Computed values

Crystal	Symmetry	Functional	Result
HfZrTi2Se8	Pmm2	MACE-MPA-0 (machine-learned potential)	unit cell volume 263.3 Å³; number of atoms in the cell 12; volume per atom 21.94 Å³
TlCr$_3$O$_8$	#147	r2SCAN+U	unit cell volume 177.4 Å³; number of formula units Z 1; volume per atom 14.78 Å³
TaBr$_4$Cl	#2	DFT (r2SCAN)	conventional cell volume (Z = 2) 395.5 Å³; volume per atom 32.96 Å³
Hf$_2$CSb	#194	r2SCAN+rVV10	cell volume (Z = 2) 137.4 Å³; volume per atom 17.17 Å³
FePd$_6$Cu$_5$	#65	DFT (r2SCAN)	volume of the unit cell (24 atoms) 319.7 Å³
GdGaO$_3$ (gadolinium orthogallate)	#12	DFT (PBE)	unit-cell volume (Z = 4) 267.1 Å³
CeMo$_2$Si$_2$C	#123	DFT (r2SCAN)	unit cell volume (6 atoms) 95.34 Å³
Co2InSb	P21	DFT (PBEsol)	unit cell volume (Z = 2) 120.9 Å³
Sc$_2$AsPS$_8$	#1	rev-vdW-DF2	cell volume V (Z = 1) 265.1 Å³
Sr$_2$GeO$_4$ (strontium orthogermanate)	#11	vdW-DF3-opt2	unit-cell volume 218.7 Å³; number of atoms in the cell 14
SnGe$_4$Se$_5$	#71	DFT (PBEsol)	volume of the conventional unit cell 450.3 Å³; number of atoms in the cell 20
Zn2Te3O8	C2/c	hybrid DFT (HSE06)	unit-cell volume (52 atoms) 788.3 Å³; volume per atom 15.16 Å³
Cs4Pd	Cmcm	r2SCAN+rVV10	unit cell volume (20 atoms) 1550 Å³
Ti$_3$Rh$_3$Ni$_2$B	#189	vdW-DF2	unit-cell volume 123.3 Å³; number of formula units Z 1
BaAgO$_2$	#63	DFT (r2SCAN)	unit cell volume (16 atoms) 289.6 Å³
BiNbO4	I41/a	SevenNet-0 (machine-learned potential)	volume of the unit cell (24 atoms) 332.2 Å³